compound	symmetry	case	functional	remark	result	experiment
ZrFeAl	Amm2	-	r²SCAN	-	formation energy from the elements -0.4 eV per atom	-
GaAlS3	P3c1	-	r2SCAN+rVV10	-	ρ_calc 3.17 g cm⁻³; decomposition energy (negative if stable) 18 meV/atom; cohesive energy 4.22 eV per atom	-
C2H3N	Cmc21	at 3 GPa	HSE06+D3	-	calculated bandgap 7.6 eV	-
CeRh2O5	Pnma	-	HSE06	-	calculated minimum vertical gap between the valence and conduction bands 1.97 eV; calculated electronic band gap Eg with SOC included 1.83 eV; calculated minimum direct band gap with spin-orbit coupling 1.83 eV	-
Ca5Al2Bi	I4/mcm	-	r²SCAN	-	Al magnetic moment 0.07 μ_B; Bi magnetic moment 0.05 μ_B	-
Sr3In9Sn2	Immm	-	r²SCAN	-	mean Bader atomic volume of strontium 21.8 Å^3; mean Bader atomic volume of indium 30.5 Å^3; mean Bader atomic volume of tin 32.5 Å^3	-
bcc Fe	Im-3m	up-up-down spin configuration	PBEsol	-	net spin moment 0.7 μB/atom	Fe (Im-3m): saturation moment per atom = 2.22 μB (from saturation magnetisation)
UMn2Al10	Cmcm	-	r²SCAN	-	mean Bader atomic volume of uranium 22.6 Å^3; mean Bader atomic volume of manganese 21.0 Å^3; mean Bader atomic volume of aluminum 14.4 Å^3	-
CaAu4Cd2	I4/mmm	-	PBEsol + spin-orbit coupling	-	a-axis plasma energy 5.3 eV; c-axis plasma frequency 4.8 eV	-
TaMnGe	Pnma	-	r²SCAN	-	product of resistivity and electron mean free path along the least favourable axis 33.6 ×10⁻¹⁶ Ω m²; spin polarization P of the electric current -22 %	-
orthorhombic Sr3Sn2O7(100)/cubic InP(110), lattice match 2	-	-	r2SCAN+rVV10 with HSE06 band edges	-	hole barrier from Sr3Sn2O7 into InP -1.63 eV; electron barrier from InP into Sr3Sn2O7 1.12 eV	-
BaPd5Ge3	Cmcm	-	r²SCAN	-	r2SCAN plasma frequency 3.19 eV; electrical resistivity of a square nanowire 8 nm wide at 300 K (r2SCAN) 49.1 μΩ-cm; phonon-limited resistivity at 77 K from the Ziman formula (r2SCAN) 8.96 μΩ-cm; r2SCAN Drude scattering time τ at 300 K 10.2 fs; temperature coefficient of resistivity (TCR) due to electron-phonon scattering at 300 K, calculated with r2SCAN 0.350 % per K; maximum-to-minimum directional resistivity ratio from the r²SCAN functional 1.80	-
AgAuGa2S4	I-4	-	r²SCAN	-	Ag-site Vzz 4.89 ×10²¹ V/m²; asymmetry parameter η of the Ag EFG tensor 0.00; S-site Vzz -7.70 ×10²¹ V/m²; asymmetry parameter η of the S EFG tensor 0.69; S quadrupolar coupling magnitude 12.9 MHz; highest-frequency S NQR line 6.96 MHz	-
Pd2AgAu8	C2/m	-	r²SCAN	-	incompressibility 154 GPa	-
CsAgGa2Cl8	P-3	-	r2SCAN+rVV10	-	Ga-site Vzz 0.019 ×10²¹ V/m²; asymmetry parameter η of the Ga EFG tensor 0.00; Ga quadrupolar coupling magnitude 0.078 MHz; highest-frequency Ga NQR line 0.039 MHz	-
MnSe	I-4m2	copper-for-manganese substitution, 1 out of 16	DSH	doubtful	calculated largest energy gap near the Fermi level 2.994 eV	undoped MnSe (NaCl type, Fm-3m): band gap = 2.5 eV
W3Mo	Fm-3m	neutral Mo vacancy, Mo-rich	r²SCAN	-	energy of formation 3.4 eV	-
Ba2Au4In3Sb	P-4m2	-	r²SCAN	-	unit cell dimension a 4.983 Å; c-axis lattice parameter 10.77 Å	-
Cs4Sb2S5	Cm	-	r2SCAN + spin-orbit coupling	-	hole-band spin splitting 0.00 meV; coefficient α of the SOC-induced valence-band spin splitting 0.06 eV Å; conduction-electron spin splitting 21 meV	-
CrTa2O6	P-1	-	r2SCAN+U	-	net spin moment 0.0 μB/atom	-
C4H6N4O3S2	P-1	at 6 GPa	HSE06+D3(BJ)	-	calculated Eg^dir 4.219 eV	-
Na6FeBr6Cl2	Fm-3m	-	r2SCAN+U+rVV10	-	Curie-Weiss temperature θCW -5.1 K	-
LaAu3In4	P4/mmm	-	r²SCAN	-	Fermi velocity vF (rms) 0.79 ×10⁶ m/s; electron–phonon coupling-weighted log-average phonon energy ħω_log 6.8 meV; coupling-weighted RMS phonon energy 9.1 meV; EPC constant λ × second moment of the phonon energy ⟨ω²⟩ 47 meV²; phonon energy ħω where cumulative λ(ω) reaches λ/2 7.0 meV; high-energy cut-off of the phonon spectrum 22 meV	-
TaSiTe	P4/nmm	-	r2SCAN+rVV10	-	calculated monolayer energy gap 0.00 eV	-
Na3Ce2InS6	C2/m	-	r2SCAN shifted to the HSE06 gap	-	calculated absorption onset relative to the band gap 0.11 eV; direct absorption onset at α = 10 μm⁻¹ 4.88 eV; coefficient of direct absorption for 589 nm light 0.00 per μm; ideal solar conversion efficiency of a 0.5 micron thick PV cell without phonon-assisted absorption 5.9 %	-
RbZn2InCl6	C2/c	-	r2SCAN+rVV10	-	energy above the convex hull 33 meV/atom; cohesive energy 2.98 eV per atom; ρ_calc 3.22 g cm⁻³	-
ordered Sr0.75Ca0.25NiC	I-42m	-	r²SCAN	-	formation energy from the elements 0.0 eV per atom	-
Nd2MoTe3O12	Pnma	-	r2SCAN+rVV10	4f levels left out	calculated bandgap 3.3 eV	-
Rb2K3AuP2	P63/mmc	-	r2SCAN+rVV10	-	mean Bader atomic volume of rubidium 32.5 Å^3; mean Bader atomic volume of potassium 24.0 Å^3; mean Bader atomic volume of gold 36.0 Å^3; mean Bader atomic volume of phosphorus 45.4 Å^3	-
Ti2MoAu	P4/mmm	-	r²SCAN	-	incompressibility 170 GPa	-
KPaPuS4	Imma	-	r2SCAN+rVV10	-	energy above the convex hull 106 meV/atom; cohesive energy 5.27 eV per atom; ρ_calc 5.00 g cm⁻³; formation energy with SOC -1.855 eV per atom	-
VS3	P21/m	-	r2SCAN+rVV10	-	stiffness coefficient c46 1.4 GPa	-